Simulation summary

Q: What does r2SCAN meta-GGA give for Li5Mn2CuP4 (No. 82)?
A: The largest site-resolved magnetic moment is 3.84 μ_B, the magnetisation μ0M is 0.50 T, the magnitude of the spin polarization at the Fermi level is 100 % and the energy change from FM to the most stable non-FM ordering is 81.9 meV per magnetic atom.

Task: estimate the r²SCAN, averaged at 300 K result for ZnBe2I4Br2 (No. 72).
Answer: mean hole effective mass mh* 1.58 m₀